First-principles data

CsBa2Br5 (P21/c) was studied in r²SCAN+rVV10, where its electron effective mass m_e* along the b direction equals 0.69 mₑ, its effective electron mass at 15° to the a direction equals 0.76 mₑ and its m_e* (15° from c*) equals 0.81 mₑ. Rb3AgCr2O8 (P-3m1) was studied in r2SCAN meta-GGA, where its conduction-band effective mass parallel to the ab plane equals 7.8 mₑ and its m_e* along c equals 17 mₑ.